Calculated properties

Formula	Symmetry	Theory	Remark	Result
Fe2CoMn	P2/m	LDA	another spin order may be lower	net moment 6.63 μB/formula unit
VKCl3	#194	HSE06	not the ground state	net moment per formula unit 3.0 μB
Pt2La5O12	#12	r²SCAN+rVV10	the magnetic order is undecided	magnetic moment 1.00 μB/formula unit
MoMnSr2O6	#14	r²SCAN+U	-	magnetic moment 0.00 μB/formula unit
AuMnS2	#194	r2SCAN	-	total magnetic moment 4.0 μB per formula unit
RhAg24P7Te32	#1	r²SCAN+rVV10	-	total magnetic moment 0.00 μB per formula unit
Cs6Ga17Ge4As13	F-43m	r²SCAN+rVV10	-	total magnetic moment 0.00 μB/formula unit
ScCuCs2Cl6	#225	r²SCAN+rVV10	-	net magnetic moment 0.00 μB per formula unit
NiPd	#187	LDA	-	net moment 1.06 μB/formula unit
PuSb	Fm-3m	LDA (VWN)	other calculations of this phase find no net moment	total spin moment 5.01 μB/formula unit
Ni3CeCs2S6	#69	r²SCAN+rVV10	-	total spin moment per formula unit 0.00 μB
ScBaF5	#129	r²SCAN+rVV10	-	total magnetic moment 0.00 μB/formula unit
TaTi2O2N3	#63	r²SCANh	-	total spin moment 0.00 μB/formula unit
Ag2ZnSiTe4	I-4	r²SCAN+rVV10	-	magnetic moment 0.00 μB/formula unit
V5As3	I4/mcm	r2SCAN	-	magnetic moment 0.00 μB per formula unit
ZrSrTeO6	#149	r²SCAN+rVV10	-	magnetic moment 0.00 μB/formula unit
Ni2Pd4PtCo	#160	LDA	another spin order may be lower	net moment 4.26 μB/formula unit
zinc telluride (ZnTe)	#63	r²SCAN+rVV10	-	net magnetisation per formula unit 0.00 μ_B
PtCo4Fe5	#123	PBEsol	another spin order may be lower	magnetic moment 20.98 μB/formula unit
Ga4Hf5	#193	r2SCAN	the magnetic order is undecided	magnetic moment 0.00 μB per formula unit
Co3Mn5	#229	WC	doubtful	net magnetisation per formula unit 13.38 μ_B
Ag2ReBr6	R-3	r²SCAN+rVV10	-	net magnetic moment 0.00 μB/formula unit
Be2TaC2	#164	r2SCAN	-	net magnetic moment 0.00 μB per formula unit
Ru3Zr10Sc7	#1	r2SCAN	-	total spin moment 0.00 μB per formula unit
FeY6Te2	#189	PBEsol	-	total spin moment 0.41 μB/formula unit
VTiO4	#31	HSE06	-	magnetic moment 1.00 μB per formula unit
C53O	#216	HSE06	-	total spin moment per formula unit 0.00 μB
CsAu3	P6/mmm	r2SCAN	-	net magnetisation per formula unit 0.00 μ_B
CsRbCrO4	C2/m	r2SCAN	-	magnetic moment per formula unit 0.00 μB
BaSm2Se4	Pnma	r²SCAN+rVV10	4f moments left out	net moment 0.00 μB/formula unit
BaAg3Sb2	C2/m	r2SCAN	-	total magnetic moment 0.00 μB/formula unit
InPtCa	#62	r²SCAN+rVV10	-	net moment 0.00 μB/formula unit